Calculations on tetragonal Cu1 Rh2 W1 (I4/mmm) with PBEsol yield a cell volume V of 107.9 Å³, a number of formula units Z of 2 and a volume per atom of 13.48 Å³.
Calculations on orthorhombic Co1 Fe1 Mn1 Pt1 (Amm2) with PBE yield a cell volume V (Z = 4) of 214.1 Å³.
Calculations on Bi5V3O15 (P1) with r2SCAN+U yield a cell volume V of 334.2 Å³ and a number of formula units Z of 1.
With PBEsol, we obtain for Nb2WCrN4 (Amm2) a cell volume V of 158.7 Å³ and a number of atoms in the cell of 16.
With r2SCAN+rVV10, we obtain for stibnite diantimony trisulfide a cell volume V (Z = 4) of 494.6 Å³ and a volume per atom of 24.73 Å³.
Calculations on orthorhombic Ga1 In1 Rh2 Zr2 (Amm2) with PET-MAD-S 1.6 (machine-learned potential) yield a cell volume V of 214.1 Å³, a number of formula units Z of 2 and a volume per atom of 17.84 Å³.
With r²SCAN, we obtain for hexagonal B2 C2 Hf1 Ta2 (P6̄m2) a cell volume V (14 atoms) of 148.0 Å³ and a volume per atom of 10.57 Å³.
With r2SCAN+D3, we obtain for 2H-molybdenum(IV) selenide a cell volume V (Z = 2) of 122.8 Å³ and a volume per atom of 20.47 Å³.
Calculations on NbTe2Br2 (P-1) with SevenNet-l3i5+D3(BJ) (machine-learned potential) (remark: doubtful: it relaxed to a cell whose proportions differ from the given one's by over 8%) yield a cell volume V of 278.0 Å³ and a number of atoms in the cell of 10.
Calculations on NdTlS2 (R-3m) with r²SCAN yield a cell volume V (hexagonal axes, Z = 3) of 334.7 Å³.
Calculations on tetragonal O7 Sn2 Sr3 (I4/mmm) with rigid-ion Morse (force field) yield a cell volume V of 345.3 Å³ and a number of formula units Z of 2.
With optB86b-vdW, we obtain for tetragonal Cu4 Te4 Zr1 (I4̄2m) a cell volume V of 445.0 Å³ and a number of atoms in the cell of 18.
With r2SCAN+rVV10, we obtain for triclinic Ag2 Cl8 Os1 Tl1 (P1̄) a cell volume V of 290.4 Å³ and a number of formula units Z of 1.
With EAM (force field), we obtain for orthorhombic Al1 Co1 Ni1 Ti1 (Pmmm) a cell volume V of 55.54 Å³, a number of atoms in the cell of 4 and a volume per atom of 13.88 Å³.
With LDA, we obtain for trigonal Al3 As2 In3 P3 Sb1 (P31m) a cell volume V (Z = 1) of 293.4 Å³ and a volume per atom of 24.45 Å³.
Calculations on C11b niobium disilicide (I4/mmm) with PBE yield a cell volume V of 89.27 Å³ and a number of formula units Z of 2.